First-principles data

## ZnInBiTe (space group R3m, rhombohedral)
HSE06 hybrid DFT results
remark: doubtful: it includes the strain energy of another functional's geometry
formation enthalpy: -0.3 eV per atom

## ScZrN (space group P-6m2)
HSE06 hybrid DFT results
formation enthalpy: -1.3 eV per atom

## Sr₃Cu₂Tc₃O₁₀ (space group P1, triclinic)
r2SCAN+U results
formation enthalpy: -2.1 eV per atom

## C6H14N2 (space group P21/c)
r2SCAN+rVV10 results
formation enthalpy: -0.1 eV per atom

## CaRhTeO₆ (space group P312, trigonal)
r2SCAN meta-GGA results
formation enthalpy: -1.6 eV per atom

## Sr₂LaMg₃Pd₆Hg₃ (space group F222, orthorhombic)
DFT (PBEsol) results
formation enthalpy: -0.6 eV per atom

## Co₈N (space group Fm3̄m, cubic)
r2SCAN meta-GGA results
formation enthalpy: 0.1 eV per atom

## Sb₂Te₂S (space group R3̄m, rhombohedral)
vdW-DF3-opt2 results
formation enthalpy: -0.2 eV per atom

## GeSe₂ (space group I4̄2d, tetragonal)
r2SCAN meta-GGA results
formation enthalpy: -0.3 eV per atom
measured: GeSe2 (phase not stated): formation enthalpy -0.32198 eV/atom (298.15 K)

## Mo2ReS5Te (space group Cm), sheet, 1 layer
r2SCAN+D3(BJ) results
formation enthalpy: -0.7 eV per atom

## Ba₆Sr₃Pd (space group R3̄m, rhombohedral)
r2SCAN meta-GGA results
formation enthalpy: -0.2 eV per atom

## pyrochlore Mn₂Sc₂O₇
r2SCAN meta-GGA results
formation enthalpy: -2.9 eV per atom

## Co₂B₂O₅ (space group P1̄, triclinic)
r2SCAN+U results
formation enthalpy: -2.1 eV per atom

## BiTiNbO₆ (space group P1, triclinic)
HSE06 hybrid DFT results
formation enthalpy: -2.5 eV per atom

## Y₆NiPdAg₄ (space group C2/m, monoclinic)
MACE-MPA-0 (machine-learned potential) results
formation enthalpy: -0.4 eV per atom

## CaLaPt₈B₂ (space group P6/mmm, hexagonal)
r2SCAN meta-GGA results
formation enthalpy: -0.8 eV per atom

## BaYTl₂ (space group P4/mmm, tetragonal)
r2SCAN+rVV10 results
formation enthalpy: -0.5 eV per atom

## LuHf₇NiRh₄Ir₃Bi₈ (space group R3m, rhombohedral)
r2SCAN+rVV10 results
formation enthalpy: -0.7 eV per atom

## LaAu2AlGe (space group P4/nmm)
r2SCAN meta-GGA results
formation enthalpy: -0.8 eV per atom

## Fe₁₄CoGa (space group Cmmm, orthorhombic)
r2SCAN meta-GGA results
formation enthalpy: -0.1 eV per atom

## HgS (space group P4₂/mnm, tetragonal)
DFT (PBEsol) results
formation enthalpy: -0.2 eV per atom
measured: HgS (α, P3121): formation enthalpy -58 kJ/mol

## MnPd₂ (space group Pnma, orthorhombic)
r2SCAN meta-GGA results
formation enthalpy: -0.5 eV per atom

## Ta3CrAl2C2 (space group P3m1)
AM05 results
remark: doubtful: it includes the strain energy of another functional's geometry
formation enthalpy: -0.4 eV per atom

## NbMoMn₄ (space group F4̄3m, cubic)
r2SCAN meta-GGA results
formation enthalpy: 0.1 eV per atom

## Hf₂GaGe₃ (space group R3̄m, rhombohedral)
PET-OMAD-S (machine-learned potential) results
formation enthalpy: -0.1 eV per atom

## CuAl (space group Pm3̄m, cubic)
DFT-LDA results
remark: doubtful: it includes the strain energy of another functional's geometry
formation enthalpy: -0.2 eV per atom
measured: CuAl (η2, C2/m): formation enthalpy -39.9 kJ/mol, or -0.207 eV/atom

## Li₆OsN₄ (space group P4₂/nmc, tetragonal)
r2SCAN meta-GGA results
formation enthalpy: -0.5 eV per atom

## LiSnSbCl₆ (space group P312, trigonal)
r2SCAN+rVV10 results
formation enthalpy: -1.3 eV per atom

## KY₂CuO₄ (space group P3̄m1, trigonal)
r2SCAN+U results
formation enthalpy: -2.9 eV per atom

## K2PaPo3 (space group C2/m)
r2SCAN+rVV10 results
formation enthalpy: -1.0 eV per atom

## Nb₇Si (space group I4/mmm, tetragonal)
DFT (PBEsol) results
formation enthalpy: -0.1 eV per atom

## Pr₂Ti₂O₇ (space group Fd3̄m, cubic)
HSE06 hybrid DFT results
formation enthalpy: -3.4 eV per atom